DFT results

r2SCAN meta-GGA run on SnIrNiSc (F-43m) finished: ratio of bulk modulus to shear modulus = 3.56, compressional wave velocity = 4.61 km s⁻¹, shear wave velocity = 2.09 km s⁻¹, mean sound speed = 2.35 km s⁻¹, TD = 278 K, theoretical minimum κL = 0.77 W m-1 K-1
r2SCAN + spin-orbit coupling run on monoclinic silicon pyrophosphate (P2_1/c), electrons in the conduction band finished: (PF/τ)_max (300 K) = 3.0 ×10¹⁰ W/(m K² s), (PF/τ)_max (600 K) = 8.8 ×10¹⁰ W/(m K² s), (PF/τ)_max (900 K) = 15 ×10¹⁰ W/(m K² s)
r2SCAN meta-GGA run on Cu4Tb3Si4 (Immm) finished: G-modulus = 81.5 GPa, elastic modulus = 198 GPa, lateral contraction ratio ν = 0.21, D_calc = 7.58 g/cm^3, bulk modulus under hydrostatic loading = 115 GPa, universal anisotropy index A^U = 0.10
r2SCAN meta-GGA run on Ag2Pd2Sr7 (Imm2) finished: mean Sr Bader volume = 25.5 Å^3, mean Pd Bader volume = 50.8 Å^3, mean Ag Bader volume = 51.6 Å^3
r2SCAN meta-GGA run on orthorhombic perovskite lanthanum gallate finished: lanthanum phonon band centre = 132 1/cm, gallium phonon band centre = 242 1/cm, oxygen phonon band centre = 399 1/cm
r2SCAN meta-GGA run on Chevrel-phase Mo3S4, (01-12) slab, terminated by S over S and Mo finished: work function = 5.55 eV
HSE06 hybrid DFT run on cubic cadmium telluride, V_Te–Cl_Te center (remark: the host may rearrange around Cl_Te–v_Te(+1); the host may rearrange around Cl_Te–v_Te(-1)) finished: (+/-) transition level above the valence band = 1.44 eV, (+/-) transition level below the conduction band = 0.07 eV
r2SCAN meta-GGA run on Sn5Ge3O12 (R-3) finished: magnetization M = 0.00 Bohr magnetons per atom